Calculated properties

Compound & Space group & Theory & Plasma energy [eV] & rms band velocity at the Fermi level [×10⁵ m/s] & Figure of merit ρ0λ [×10⁻¹⁶ Ω m²] & Minimum plasma frequency [eV] & ħω_p (max) [eV] & Electrical resistivity times electron mean free path (ρ·λ) for transport along the best axis [×10⁻¹⁶ Ω m²] \\
\hline
BaCuZn2 & #166 & r²SCAN & 5.13 & 6.11 & 13.3 & 2.95 & 5.93 & 10.7 \\
Sc6Mn2Ga & #71 & r²SCAN & 1.43 & 1.39 & 38.4 & 1.22 & 1.53 & 32.3 \\
AcIrZn & #194 & r²SCAN & 4.08 & 5.06 & 18.0 & 3.97 & 4.28 & 17.5 \\
Pt3CuZn6 & #11 & r²SCAN & 5.78 & 8.07 & 12.5 & 4.35 & 7.42 & 7.92 \\
Sc3Bi2Te & #12 & r2SCAN+rVV10 & 3.42 & 5.54 & 23.8 & 3.20 & 3.56 & 22.4 \\
BaAg2AuIn & Imm2 & r²SCAN & 4.88 & 8.01 & 17.0 & 4.01 & 5.34 & 14.4 \\
Ir5ZnAl4 & #123 & r²SCAN & 4.92 & 10.3 & 21.5 & 4.54 & 5.10 & 19.7 \\
ScMoC2 & #194 & r²SCAN & 4.34 & 3.34 & 9.50 & 2.88 & 4.92 & 7.15 \\
vanadium digermanide & #139 & r²SCAN & 4.75 & 5.62 & 12.8 & 3.97 & 5.09 & 11.6 \\
Ag6Zn3In & #11 & r²SCAN & 7.51 & 12.2 & 11.1 & 6.85 & 7.86 & 10.1 \\
Ba3Zn2In2 & #12 & r²SCAN & 2.54 & 4.03 & 32.2 & 1.16 & 3.48 & 17.6 \\
In6Ga2Bi & C2/m & r²SCAN & 6.23 & 9.48 & 12.6 & 5.56 & 7.04 & 10.3 \\
Nb3W4Cr & #123 & r²SCAN & 6.83 & 7.87 & 8.85 & 5.76 & 7.30 & 7.80 \\
Ba2Ga3Al4Si & #115 & r²SCAN & 4.56 & 8.66 & 22.4 & 1.67 & 5.46 & 16.1 \\
Ni7Ge & #187 & r²SCAN & 3.94 & 2.15 & 9.91 & 3.62 & 4.53 & 8.18 \\
Ti2NiZn3 & #191 & r²SCAN & 3.16 & 3.03 & 15.9 & 2.44 & 4.24 & 9.27 \\
LaPdSn4 & #63 & r²SCAN & 4.42 & 6.46 & 17.3 & 2.68 & 5.17 & 13.3 \\
LaTaNbIr2 & #119 & r²SCAN & 4.53 & 5.16 & 12.8 & 3.52 & 4.95 & 10.7 \\
Sr3Ag3Au8 & #71 & r²SCAN & 4.37 & 7.85 & 21.1 & 3.57 & 5.31 & 14.7 \\
YNi4Si & #65 & r²SCAN & 4.42 & 4.16 & 11.3 & 3.85 & 5.05 & 9.63 \\
MgMo6Te6 & #12 & r2SCAN+rVV10 & 1.67 & 3.92 & 94.6 & 0.32 & 2.83 & 35.7 \\
LaAuZn3 & #63 & r²SCAN & 3.89 & 3.69 & 13.9 & 3.49 & 4.33 & 11.1 \\
Sr4Ga2Bi5 & #10 & r2SCAN+rVV10 & 3.28 & 6.23 & 30.9 & 2.70 & 3.76 & 26.1 \\
FeAgZn4 & #123 & r²SCAN & 7.19 & 10.0 & 10.9 & 7.06 & 7.25 & 10.5 \\
Zr3FeRh2 & #123 & r²SCAN & 4.97 & 4.80 & 9.99 & 4.06 & 5.37 & 8.53 \\
Sr2RhPd3Ge4 & #115 & r²SCAN & 4.56 & 5.29 & 13.3 & 2.79 & 5.22 & 9.90 \\
CoRh5Al6 & #71 & r²SCAN & 3.59 & 4.87 & 22.3 & 3.50 & 3.68 & 19.1 \\
Ba2RuAgN & #123 & r2SCAN+rVV10 & 4.05 & 6.15 & 19.5 & 2.49 & 6.07 & 9.38 \\
Sr2Mg12In7 & #147 & r²SCAN & 3.38 & 4.82 & 22.8 & 2.81 & 4.31 & 15.7 \\
TiV2Al4 & I4/mmm & r²SCAN & 1.93 & 2.50 & 35.4 & 1.93 & 1.94 & 35.0 \\
LaSc2Al3 & P4/mmm & r²SCAN & 3.26 & 4.16 & 20.1 & 2.11 & 3.71 & 15.8 \\
Cu2At3 & #44 & r2SCAN+rVV10 & 2.76 & 3.61 & 24.6 & 2.71 & 2.83 & 23.4 \\